Simulation summary

Hf3 Mo2 Zn1 [Cmmm] / r2SCAN meta-GGA / interband contribution to ε$_{2}$ at 0.5 eV: 74 / interband contribution to ε$_{2}$ at 0.75 eV: 51 / interband contribution to ε$_{2}$ at 1 eV: 44 / interband contribution to ε$_{2}$ at 1.25 eV: 33 / interband contribution to ε$_{2}$ at 1.5 eV: 20 / interband contribution to ε$_{2}$ at 2 eV: 16
Ge2 S1 Se1 [Pmc2$_{1}$], neutral S vacancy, S-rich conditions / r2SCAN+rVV10 / energy of formation with atoms fixed at their unrelaxed positions: 2.86 eV / change in total magnetization: 0.0 μ_B
HoAuSn [F-43m], at 300 K / r2SCAN meta-GGA / κ$_{L}$: 7.1 W m-1 K-1 / lattice thermal conductivity κ$_{l}$ in the absence of isotopic disorder: 7.2 W m-1 K-1 / κ$_{ph}$ with boundary scattering for 100 nm grains: 4.1 W m-1 K-1 / thermal diffusivity due to phonons: 4.4 mm²/s / constant-volume heat capacity: 1.64 MJ/(m³ K) / specific-heat-weighted anharmonic phonon linewidth in percent of frequency: 0.70
Ag2 Po1 [P2$_{1}$/c] / r2SCAN meta-GGA / density of states at the Fermi level with spin-orbit coupling: 0.04 per eV per atom
As2 Sc1 Ti2 Zr1 [I4mm] / DFT (PBEsol) / stiffness matrix element C33: 262.2 GPa / stiffness matrix element C44: 83.61 GPa / Poisson's ratio from the Hill-averaged bulk and shear moduli: 0.256 / speed of sound (longitudinal, polycrystalline): 6.159 km/s / polycrystalline shear wave velocity: 3.528 km/s / Θ$_{D}$ (elastic): 451.9 K
Cd1 In2 O6 Sn1 [R3] / HSE06 hybrid DFT / mean atomic volume: 13 A^3/atom
Hf1 O6 Y3 [P2$_{1}$/m] / DFT (PBEsol) / B$_{0}$: 157 GPa
Ba1 Ge1 Se3 [Cmce], temp. 300 K / r2SCAN+rVV10 / 50% quantile of the κ$_{L}$-weighted phonon frequency distribution: 29 cm^-1 / 90% quantile of the κ$_{L}$-weighted phonon frequency distribution: 98 cm^-1